Crystal; Space group; Functional; Result
Ti₃Co₂Ga₃; No. 189; PBEsol+DMFT at 600 K with a fixed double counting; "smaller of the magnetic-ion shares of the valence and conduction band edge states in DMFT, taken as 0 when no gap exists or a wide band sets it 0.00 %; electronic heat capacity coefficient by DMFT 11.52 mJ/(mol K²)"
HfFeRhSn; No. 216; r2SCAN; "E above hull 76 meV atom⁻¹; cohesive energy per atom 5.44 eV atom⁻¹; total DOS at the Fermi energy 0.36 per eV per atom; band-structure Sommerfeld coefficient γ_band 3.36 mJ/(mol K²); mass density 11.69 g/cm3; E_form (SOC) -0.505 eV atom⁻¹"
CaMg₃Au₂; No. 26; r2SCAN; "E above hull 16 meV atom⁻¹; cohesive energy per atom 2.93 eV atom⁻¹; total DOS at the Fermi energy 0.40 per eV per atom; band-structure Sommerfeld coefficient γ_band 5.70 mJ/(mol K²); mass density 6.49 g/cm3; E_form (SOC) -0.598 eV atom⁻¹"
Sn₃Sb; No. 123; r2SCAN+rVV10; "E above hull 60 meV atom⁻¹; cohesive energy per atom 3.25 eV atom⁻¹; total DOS at the Fermi energy 0.55 per eV per atom; band-structure Sommerfeld coefficient γ_band 5.20 mJ/(mol K²); mass density 7.01 g/cm3; E_form (SOC) 0.054 eV atom⁻¹"